First-principles data

rhombohedral AuRhS2 [R-3m, No. 166] (evaluated at temperature T = 300 K) was studied in DFT-r2SCAN, where its κ_ph ∥ a equals 28 W/m-K, its lattice thermal conductivity along the b axis equals 28 W/m-K and its lattice part of the thermal conductivity along c equals 29 W/m-K.
rhombohedral Mg2RhIrO6 [R3, No. 146] (evaluated at temperature T = 300 K) was studied in DFT-r2SCAN, where its κ_L equals 11 W/m-K, its lattice thermal conductivity κ_l in the absence of isotopic disorder equals 12 W/m-K, its lattice thermal conductivity of a polycrystal with 100 nm grains equals 6.5 W/m-K, its phonon thermal diffusivity D_ph equals 3.8 mm²/s, its heat capacity at constant volume (C_v) equals 2.99 MJ/(m³ K) and its anharmonic linewidth/frequency (heat-capacity-weighted, %) equals 1.3.
Within DFT-r2SCAN, rhombohedral Zn3Al2SeS5 [R3, No. 146] (evaluated at temperature T = 300 K) is found to have a κ_L of 9.6 W/m-K, a lattice thermal conductivity κ_l in the absence of isotopic disorder of 9.9 W/m-K, a lattice thermal conductivity of a polycrystal with 100 nm grains of 3.7 W/m-K, a phonon thermal diffusivity D_ph of 5.6 mm²/s, a heat capacity at constant volume (C_v) of 1.72 MJ/(m³ K) and an anharmonic linewidth/frequency (heat-capacity-weighted, %) of 1.3.
cubic Sr6TiO8 [Fm-3m, No. 225] (evaluated at temperature T = 300 K) was studied in DFT-r2SCAN, where its κ_L equals 3.9 W/m-K, its lattice thermal conductivity κ_l in the absence of isotopic disorder equals 3.9 W/m-K, its lattice thermal conductivity of a polycrystal with 100 nm grains equals 2.7 W/m-K, its phonon thermal diffusivity D_ph equals 1.8 mm²/s, its heat capacity at constant volume (C_v) equals 2.12 MJ/(m³ K) and its anharmonic linewidth/frequency (heat-capacity-weighted, %) equals 3.5.
Within DFT-r2SCAN, orthorhombic calcium orthostannate [Pbam, No. 55] (evaluated at temperature T = 300 K) is found to have a κ_ph ∥ a of 8.7 W/m-K, a lattice thermal conductivity along the b axis of 8.7 W/m-K and a lattice part of the thermal conductivity along c of 17 W/m-K.
Within DFT-r2SCAN, AgZnPdF6 [C2/c] (at 300 K) is found to have a κ_L of 1.4 W/m-K, a lattice thermal conductivity κ_l in the absence of isotopic disorder of 1.4 W/m-K, a lattice thermal conductivity of a polycrystal with 100 nm grains of 1.3 W/m-K, a phonon thermal diffusivity D_ph of 0.54 mm²/s, a heat capacity at constant volume (C_v) of 2.59 MJ/(m³ K) and an anharmonic linewidth/frequency (heat-capacity-weighted, %) of 5.6.
SrCaMgAs2 [Cmc21] (at 600 K) was studied in r2SCAN+rVV10, where its κ_L equals 1.4 W/m-K, its lattice thermal conductivity κ_l in the absence of isotopic disorder equals 1.4 W/m-K, its lattice thermal conductivity of a polycrystal with 100 nm grains equals 1.2 W/m-K, its phonon thermal diffusivity D_ph equals 0.91 mm²/s, its heat capacity at constant volume (C_v) equals 1.55 MJ/(m³ K) and its anharmonic linewidth/frequency (heat-capacity-weighted, %) equals 3.3.
rhombohedral Sr3In(BO3)3 [R-3, No. 148] (evaluated at temperature T = 300 K) was studied in DFT-r2SCAN, where its κ_L equals 1.8 W/m-K, its lattice thermal conductivity κ_l in the absence of isotopic disorder equals 1.8 W/m-K, its lattice thermal conductivity of a polycrystal with 100 nm grains equals 1.6 W/m-K, its phonon thermal diffusivity D_ph equals 0.80 mm²/s, its heat capacity at constant volume (C_v) equals 2.30 MJ/(m³ K) and its anharmonic linewidth/frequency (heat-capacity-weighted, %) equals 3.1.
Zn3BeO4 [I-42m] (at 600 K) was studied in DFT-r2SCAN, where its κ_ph ∥ a equals 10 W/m-K, its lattice thermal conductivity along the b axis equals 10 W/m-K and its lattice part of the thermal conductivity along c equals 8.9 W/m-K.
Within DFT-r2SCAN, Y2GeO5 [P21/c] (at 300 K) is found to have a κ_ph ∥ a of 3.2 W/m-K, a lattice thermal conductivity along the b axis of 5.2 W/m-K and a lattice part of the thermal conductivity along c of 4.6 W/m-K.
tetragonal NaAgO [I4/mmm, No. 139] (evaluated at temperature T = 300 K) was studied in DFT-r2SCAN, where its κ_L equals 5.0 W/m-K, its lattice thermal conductivity κ_l in the absence of isotopic disorder equals 5.1 W/m-K, its lattice thermal conductivity of a polycrystal with 100 nm grains equals 3.4 W/m-K, its phonon thermal diffusivity D_ph equals 2.4 mm²/s, its heat capacity at constant volume (C_v) equals 2.12 MJ/(m³ K) and its anharmonic linewidth/frequency (heat-capacity-weighted, %) equals 1.8.
Within r2SCAN+rVV10, tetragonal Mg4Te3Se [P-4m2, No. 115] (evaluated at temperature T = 300 K) is found to have a κ_L of 10 W/m-K, a lattice thermal conductivity κ_l in the absence of isotopic disorder of 11 W/m-K, a lattice thermal conductivity of a polycrystal with 100 nm grains of 4.8 W/m-K, a phonon thermal diffusivity D_ph of 8.2 mm²/s, a heat capacity at constant volume (C_v) of 1.23 MJ/(m³ K) and an anharmonic linewidth/frequency (heat-capacity-weighted, %) of 0.78.
Within r2SCAN+rVV10, monoclinic GeAsP [P2_1, No. 4] (evaluated at temperature T = 600 K) is found to have a κ_L of 6.9 W/m-K, a lattice thermal conductivity κ_l in the absence of isotopic disorder of 7.0 W/m-K, a lattice thermal conductivity of a polycrystal with 100 nm grains of 3.5 W/m-K, a phonon thermal diffusivity D_ph of 3.8 mm²/s, a heat capacity at constant volume (C_v) of 1.79 MJ/(m³ K) and an anharmonic linewidth/frequency (heat-capacity-weighted, %) of 1.3.
Within r2SCAN+rVV10, hexagonal cesium magnesium tribromide [P6_3/mmc, No. 194] (evaluated at temperature T = 300 K) is found to have a κ_L of 0.99 W/m-K, a lattice thermal conductivity κ_l in the absence of isotopic disorder of 1.0 W/m-K, a lattice thermal conductivity of a polycrystal with 100 nm grains of 0.91 W/m-K, a phonon thermal diffusivity D_ph of 0.79 mm²/s, a heat capacity at constant volume (C_v) of 1.26 MJ/(m³ K) and an anharmonic linewidth/frequency (heat-capacity-weighted, %) of 5.9.
Within r2SCAN+U+rVV10, monoclinic MnSn2(BO3)2 [C2/m, No. 12] (evaluated at temperature T = 300 K) is found to have a κ_L of 3.3 W/m-K, a lattice thermal conductivity κ_l in the absence of isotopic disorder of 3.3 W/m-K, a lattice thermal conductivity of a polycrystal with 100 nm grains of 2.5 W/m-K, a phonon thermal diffusivity D_ph of 1.5 mm²/s, a heat capacity at constant volume (C_v) of 2.17 MJ/(m³ K) and an anharmonic linewidth/frequency (heat-capacity-weighted, %) of 2.8.
Within DFT-r2SCAN, monoclinic Ca2BiGaO6 [P2_1/c, No. 14] (evaluated at temperature T = 300 K) is found to have a κ_L of 3.9 W/m-K, a lattice thermal conductivity κ_l in the absence of isotopic disorder of 3.9 W/m-K, a lattice thermal conductivity of a polycrystal with 100 nm grains of 3.0 W/m-K, a phonon thermal diffusivity D_ph of 1.4 mm²/s, a heat capacity at constant volume (C_v) of 2.75 MJ/(m³ K) and an anharmonic linewidth/frequency (heat-capacity-weighted, %) of 2.9.